KY2MnO5 (space group No. 71) was studied in HISS, where its unit cell volume equals 239.0 Å³ and its number of atoms in the cell equals 18. MnGeSi2N5 (space group No. 11) was studied in r2SCAN, where its cell volume (Z = 2) equals 200.3 Å³ and its volume per atom equals 11.13 Å³.